* Si₅Ge₃O₁₆ (space group P1): rigid-ion Morse (force field) volume of the conventional unit cell 299.4 Å³, number of formula units Z 1
* SnZnO₂ (tin zinc oxide) (space group P4/nmm): PBE+D3(BJ) volume of the conventional unit cell 118.7 Å³, number of formula units Z 2, volume per atom 14.84 Å³
* MnGeS₂ (space group Pmmm): PET-OMat-S (machine-learned potential) volume of the conventional unit cell (4 atoms) 74.23 Å³, volume per atom 18.56 Å³
* GaB₂N₂P (space group P3m1): r2SCAN+SOC volume of the conventional unit cell (6 atoms) 58.65 Å³
* ordered Nb₂WSi₁.₅Ge₀.₅ (space group Amm2): LDA volume of the conventional unit cell (20 atoms) 303.1 Å³
* Si (space group Ia3̄): GGA-PBEsol volume of the conventional unit cell 287.3 Å³, number of atoms in the cell 16
* β-TeO₃: SCAN volume of the conventional unit cell (hexagonal axes) 275.5 Å³, number of atoms in the cell 24, volume per atom 11.48 Å³
* GaAl₂As₃ (gallium aluminum arsenide) (space group P6₃mc): r2SCAN0 volume of the conventional unit cell 269.4 Å³, number of formula units Z 2
* ordered Sr₀.₅Ca₀.₅Cd₂Sb₂ (space group P3̄m1): PET-MAD-S 1.6 (machine-learned potential) volume of the conventional unit cell 298.0 Å³, number of atoms in the cell 10
* Nb-Cr-Mo compound Nb₂CrMo₃ (space group R3̄m): r2SCAN+rVV10 volume of the conventional unit cell (hexagonal axes) 290.9 Å³, number of atoms in the cell 18
* WVSe₄ (tungsten vanadium selenide) (space group Cmmm): GGA-PBE volume of the conventional unit cell (Z = 2) 255.3 Å³
* Gd-In-Al compound GdInAl₂ (space group P4/mmm): HSE volume of the conventional unit cell (4 atoms) 85.06 Å³, volume per atom 21.26 Å³
* Ag-Sn-Bi compound AgSn₂Bi (space group P2₁/m): GGA-PBEsol volume of the conventional unit cell 200.2 Å³, number of formula units Z 2
* Fr₂AuCl₄ (francium gold chloride) (space group P4/mmm): r2SCAN+rVV10 volume of the conventional unit cell (7 atoms) 272.4 Å³
* NbWC₂ (niobium tungsten carbide) (space group Pmm2): GGA-PBE volume of the conventional unit cell (Z = 1) 44.23 Å³
* Pd-Ga compound Pd₃Ga (space group P6₃/mmc): r²SCAN volume of the conventional unit cell (Z = 2) 117.5 Å³